Computed values

crystal & space group & theory & result \\
\hline
monoclinic Cs$_{3}$NaGa$_{4}$Te$_{6}$ & C2/m & r2SCANh & conventional cell volume (28 atoms) 1021 Å³; volume per atom 36.45 Å³ \\
tetragonal HgSnSeTe & P4/mmm & DFT (PBEsol) & conventional cell volume (Z = 1) 106.7 Å³ \\